DFT results

r²SCAN predicts that K2ZnO2 [I4/mmm] has a unit cell volume of 200.7 Å³ and a number of formula units Z of 2.

r²SCAN gives barium lanthanum uranium nitride (Ba₃La₂UN₆) [C2/m] a volume of the conventional unit cell of 461.8 Å³ and a number of formula units Z of 2.

GGA-PBEsol predicts that the Mg-Ag-Zn compound MgAgZn [Imma] has a unit cell volume (Z = 4) of 205.1 Å³.

SG4 gives the Mg-Sc-Ni compound Mg₂ScNi₃ [P4/mmm] a unit cell volume of 85.93 Å³ and a number of formula units Z of 1.

HSE gives RhCu6Ag2 [Imm2] a conventional cell volume (18 atoms) of 242.3 Å³.

DFT-LDA gives vanadium tungsten carbide (V₅WC₃) [P3m1] a conventional cell volume of 95.93 Å³ and a number of formula units Z of 1.

GGA-PBEsol gives YF3 [Pm-3m] a volume of the unit cell (4 atoms) of 81.23 Å³.

SOGGA gives the Cr-Ir compound CrIr₅ [Cmmm] a cell volume (12 atoms) of 162.3 Å³.

MEAM (force field) gives the Cr-Ni compound CrNi₅ [P4/mmm] a unit cell volume (Z = 1) of 66.52 Å³.

MACE-MPA-0 (machine-learned potential) gives CsGeSbI₆ [P312] a cell volume V of 473.3 Å³ and a number of atoms in the cell of 9.

r²SCAN+rVV10 gives copper zinc tin oxide (Cu₂ZnSnO₄) [Cmcm] a volume of the conventional unit cell of 386.9 Å³ and a number of formula units Z of 4.

r²SCAN predicts that ruthenium niobium oxide (RuNbO₄) [I-4m2] has a cell volume V of 147.9 Å³, a number of atoms in the cell of 12 and a volume per atom of 12.32 Å³.